First-principles data

Crystal  Space group  Theory  Wire-grid extinction ratio at 193 nm [dB]  Wire-grid transmittance at 193 nm [%]
Sc2ZnSi2  C2/m  Meep, on r2SCAN  18.6  33